ZnO, Cu–Li defect pair (Cu_Zn–Li_Zn) / r2SCAN meta-GGA (remark: Li_Zn probably holds its hole too weakly here) / binding energy (positive if they attract) (Cu_Zn(+1) + Li_Zn(-1) → Cu_Zn–Li_Zn(0)) 0.47 eV / binding energy (positive if they attract) (Cu_Zn(0) + Li_Zn(-1) → Cu_Zn–Li_Zn(-1)) 0.09 eV
BaAgW2O8 (P-1) / HSE06 hybrid DFT / sizes of the largest moments within atomic spheres (Ag) 0.49 μB
MgCuP (#62) / HSE06 hybrid DFT / theoretical least direct gap 1.44 eV / theoretical band gap with spin-orbit coupling 0.49 eV
Zr5Sn3Sb (P63/mcm) / r2SCAN meta-GGA / interband ε2 (0.5 eV) 43 / interband ε2 (0.75 eV) 40 / interband ε2 (1 eV) 33 / interband ε2 (1.25 eV) 26 / interband ε2 (1.5 eV) 22 / interband ε2 (2 eV) 17
LiBO2 (I-42d), Mn on Li's site / r2SCAN with HSE06 band edges (remark: further charges may be stable) / unpaired electrons (charge -4) 2
CoNiAl4O8 (F-43m) / HSE06 hybrid DFT (remark: not the ground state) / net magnetic moment 0.36 μB/atom
YSc₂Rh (#71) / r2SCAN meta-GGA / plasma frequency 3.90 eV / rms Fermi velocity 3.67 ×10⁵ m/s / resistivity times mean free path 12.8 ×10⁻¹⁶ Ω m² / lowest plasma frequency 3.34 eV / highest plasma frequency 4.59 eV / resistivity times mean free path along best axis 10.9 ×10⁻¹⁶ Ω m²
Pd₈As₂Te (#12) / r2SCAN meta-GGA / volume 16.1 Å³/atom
Sr6YFe(BO3)6 (R-3), neutral Fe vacancy, Fe-rich / r2SCAN+U / change of net moment -8 μB
Sr₂(CN₂)Cl₂ (#12), Sr interstitial (Srᵢ) / r2SCAN with HSE06 band edges (remark: further charges may be stable) / zero phonon line (hole capture at charge 0) 3.80 eV / relaxation energy (hole capture at charge 0) 1.19 eV / mean phonon energy (hole capture at charge 0) 86 meV / classical barrier to nonradiative capture (hole capture at charge 0) 1.42 eV / emission peak if radiative (hole capture at charge 0) 2.60 eV / emission width at 300 K (hole capture at charge 0) 0.78 eV
C₂H₁₀N₂O₁₂S₄Zn₃ (#15) / r2SCAN+rVV10 / bulk modulus 28 GPa
La3TaO7 (Cmmm), holes / HSE06+SOC / Seebeck coefficient at 300 K (doping 1e+18 per cm³) 692 μV/K / Seebeck coefficient at 300 K (doping 1e+19 per cm³) 494 μV/K / Seebeck coefficient at 300 K (doping 1e+20 per cm³) 301 μV/K / Seebeck coefficient at 300 K (doping 1e+21 per cm³) 133 μV/K
Sr₂GeS₄ (#40) / r2SCAN+rVV10 shifted to the HSE06 gap / refractive index at long wavelengths 2.18 / electronic permittivity 4.75 / refractive index at 589 nm 2.26 / birefringence at long wavelengths 0.050 / birefringence at 589 nm 0.056 / Abbe number 20
W₄Mo₅ (#139) / r2SCAN meta-GGA / theoretical band gap 0.00 eV
Nb₅In(110) surface (#123), 4.8 Å thick layer / r2SCAN meta-GGA / mean distance to the nearest neighbour 2.677 Å / distance between the film's outermost nuclei 3.645 Å / shortest distance between two atoms 2.590 Å
Ag₂CoCr₂S₆ (#12) / r2SCAN meta-GGA / field gradient Vzz (Ag) -20.7 ×10²¹ V/m² / field gradient's asymmetry (Ag) 0.01 / field gradient Vzz (Co) 0.80 ×10²¹ V/m² / field gradient's asymmetry (Co) 0.41 / quadrupole coupling size (Co) 8.13 MHz / highest NQR line (Co) 1.71 MHz
BaAlSi4O3N5 (Cmc21) / r2SCAN meta-GGA / mean Bader charge (Ba) 1.63 e / mean Bader charge (Al) 2.55 e / mean Bader charge (Si) 3.22 e / mean Bader charge (O) -1.70 e / mean Bader charge (N) -2.40 e
Sr₂Ti₆O₁₃ (#12) / r2SCAN+U / nearest neighbours (Ti–O) 1.79 Å / nearest neighbours (Sr–O) 2.60 Å
Y₃Se₂S₂ (#12) / r2SCAN+rVV10 / reflectance (450 nm) 19 % / reflectance (550 nm) 12 % / reflectance (633 nm) 9 % / reflectance (650 nm) 9 %
fluorite CaF₂, Sc incorporated on the Ca sublattice (Sc_Ca), Δμ at the growth limit of lowest defect ΔHf / r2SCAN with HSE06 band edges / formation energy with Fermi level at valence band top (charge +1) -6.82 eV / formation energy with Fermi level at valence band top (charge 0) 0.77 eV / formation energy with Fermi level at valence band top (charge -1) 10.16 eV / formation energy with Fermi level at valence band top (charge -2) 20.03 eV
Zr2Rh4Pt2B (I4/mmm) / r2SCAN meta-GGA / plasma frequency 3.24 eV / rms Fermi velocity 3.28 ×10⁵ m/s / resistivity times mean free path 17.3 ×10⁻¹⁶ Ω m² / lowest plasma frequency 3.19 eV / highest plasma frequency 3.27 eV / resistivity times mean free path along best axis 16.5 ×10⁻¹⁶ Ω m²
Rh₃GaAl₂ (#123) / r2SCAN meta-GGA / volume 13.3 Å³/atom
Co₃Ni (#25) / r2SCAN meta-GGA / interband ε2 (3 eV) 15 / interband ε2 (5 eV) 4.2
Sr₂CaF₆ (#71), T = 300 K / r2SCAN meta-GGA / cubic forces at classical thermal displacements percent of harmonic 21 / four phonon percent of heat carrying phonons scattering 8 / tunnelling percent of conductivity 8